Task: estimate the r2SCAN+rVV10 result for BaZn₂Si₂O₇ (Cmcm).
Answer: bulk modulus 95 GPa

Q: What does r2SCAN+rVV10 with HSE06 band edges give for a Te vacancy (VTe) in Cs₂Te₃ (Cmc2₁) (on the 8b lattice site at 0.25, 0.33, 0.85)?
A: The (+2/+1) CTL above the VBM is 0.27 eV, the (+2/+1) CTL below the CBM is 0.89 eV, the (+1/0) CTL above the VBM is 0.41 eV and the (+1/0) CTL below the CBM is 0.75 eV.

Q: What does r2SCAN+rVV10 give for diamond-type C(110) with a TiN(001) overlayer (remark: this method failed its lab check)?
A: The work of interfacial separation per unit area is 2.85 J/m2, the interfacial work of adhesion (bounded above by 2γ of the metal) is 2.85 J/m2 and the wetting angle is 53 degrees.

Task: estimate the r2SCAN result for NaAsF₆ (Fm-3m).
Answer: E above hull 10 meV/atom, atomisation energy per atom 3.73 eV per atom and theoretical density 2.74 g/cm³

Task: estimate the HSE06+SOC result for p-type carriers in NbAs (I4₁md).
Answer: S (300 K, doping 1e+18 cm⁻³) 1 μV K⁻¹, S (300 K, doping 1e+19 cm⁻³) 19 μV K⁻¹, S (300 K, doping 1e+20 cm⁻³) 70 μV K⁻¹ and S (300 K, doping 1e+21 cm⁻³) 30 μV K⁻¹

Q: What does r2SCAN give for Na₃IrF₆ (P2₁/c)?
A: The hole effective mass along a direction 25° from [101] is 49 m_e.

Task: estimate the r2SCAN result for the TiMoN₂ (001) surface (Pmmn).
Answer: surface energy γ 2.20 J/m2

Q: What does PBEsol+SOC give for Cr substituting for Mg in MgB4 (Pnma) (1 in 8) (remark: doubtful: the moment doesn't fit the electron count, so bands are partly filled on this k-mesh)?
A: The computed E_LUMO − E_HOMO is 0.000 eV.

Task: estimate the r2SCAN with HSE06 band edges result for Ge on the Mg site (GeMg) in double perovskite La₂MgGeO₆.
Answer: zero-phonon energy for hole capture at a centre of charge 0 3.92 eV, Franck–Condon relaxation energy on hole trapping by the 0 charge state 1.24 eV, avg. phonon energy (h⁺ capture at q = 0) 69 meV, lower bound on the Huang–Rhys factor S for hole capture in charge state 0 18.0, crossing-point barrier for nonradiative multiphonon hole capture by the center in charge state 0 1.45 eV and E_em (radiative h⁺ capture, initial charge 0) 2.68 eV

Task: estimate the r2SCAN result for La(HCO₂)₃ (R3m).
Answer: number of electrons in occupied 5d states per La atom 1.1, band center ε_5d − E_VBM of occupied La states -3.63 eV, number of electrons in occupied 4f states per La atom 0.2, band center ε_4f − E_VBM of occupied La states -2.40 eV, number of electrons in occupied 1s states per H atom 0.8 and band center ε_1s − E_VBM of occupied H states -5.34 eV

Q: What does r2SCAN give for TaNiAs (Pnma)?
A: The d_NN(Ni–As) is 2.34 Å and the d_NN(Ta–As) is 2.69 Å.

Q: What does r2SCAN+rVV10 give for Cs₄Ge₂S₇ (C2/c)?
A: The germanium electric field gradient (V_zz) is -9.86 ×10²¹ V/m², the EFG asymmetry parameter η at the Ge site is 0.88, the unsigned quadrupole coupling constant (QCC) of Ge is 46.7 MHz and the max. NQR freq. (Ge) is 7.28 MHz.